Calculated properties

Crystal, Symmetry, Theory, Volume [Å³ per atom]
PbSi4C3Ge2, Cm, DFT-PBEsol, 15.2